{"compound": "Nb2AgC", "space_group": "No. 166", "method": "HSE", "volume of the conventional unit cell (hexagonal axes, 12 atoms) [Å³]": 181.7, "volume per atom [Å³]": 15.14}